Crystal, Space group, Functional, Result
ZnAu2AgCa2, Ibam, r2SCAN, interband imaginary permittivity ε″ at 3 eV 5.0; interband imaginary permittivity ε″ at 5 eV 4.8
Hf3Ti3GaSb2, P-62m, r2SCAN, interband imaginary permittivity ε″ at 0.5 eV 44; interband imaginary permittivity ε″ at 0.75 eV 47; interband imaginary permittivity ε″ at 1 eV 41; interband imaginary permittivity ε″ at 1.25 eV 31; interband imaginary permittivity ε″ at 1.5 eV 32; interband imaginary permittivity ε″ at 2 eV 19
PtRh3Sc4, R-3m, r2SCAN, interband imaginary permittivity ε″ at 3 eV 6.0; interband imaginary permittivity ε″ at 5 eV 13
YAg2In, P63/mmc, r2SCAN, interband imaginary permittivity ε″ at 3 eV 13; interband imaginary permittivity ε″ at 5 eV 7.0
InAu2Pd2, C2/m, r2SCAN, interband imaginary permittivity ε″ at 3 eV 8.6; interband imaginary permittivity ε″ at 5 eV 5.8
AlRuY2C, P4/mmm, r2SCAN, interband imaginary permittivity ε″ at 3 eV 14; interband imaginary permittivity ε″ at 5 eV 6.0
AgSn3Te4, I4/mmm, r2SCAN+rVV10, interband imaginary permittivity ε″ at 0.5 eV 46; interband imaginary permittivity ε″ at 0.75 eV 19; interband imaginary permittivity ε″ at 1 eV 17; interband imaginary permittivity ε″ at 1.25 eV 32; interband imaginary permittivity ε″ at 1.5 eV 41; interband imaginary permittivity ε″ at 2 eV 36
In2Cu2Pd3, C2/m, r2SCAN, interband imaginary permittivity ε″ at 3 eV 7.4; interband imaginary permittivity ε″ at 5 eV 6.4
Lu2CH2, P-3m1, r2SCAN, interband imaginary permittivity ε″ at 3 eV 5.8; interband imaginary permittivity ε″ at 5 eV 5.7
NbSc4N5, Immm, r2SCAN, interband imaginary permittivity ε″ at 3 eV 2.4; interband imaginary permittivity ε″ at 5 eV 7.4
Zr10Ga6C, P-31m, r2SCAN, interband imaginary permittivity ε″ at 0.5 eV 59; interband imaginary permittivity ε″ at 0.75 eV 41; interband imaginary permittivity ε″ at 1 eV 34; interband imaginary permittivity ε″ at 1.25 eV 25; interband imaginary permittivity ε″ at 1.5 eV 21; interband imaginary permittivity ε″ at 2 eV 18
Ni6NbTi, P-6m2, r2SCAN, interband imaginary permittivity ε″ at 0.5 eV 17; interband imaginary permittivity ε″ at 0.75 eV 26; interband imaginary permittivity ε″ at 1 eV 28; interband imaginary permittivity ε″ at 1.25 eV 42; interband imaginary permittivity ε″ at 1.5 eV 44; interband imaginary permittivity ε″ at 2 eV 46